Simulation summary

Within hybrid DFT (HSE06), BaSrCl4 in P4/mmm (+1.6% biaxial strain in the (110) plane) is found to have a calculated band gap of 6.3 eV.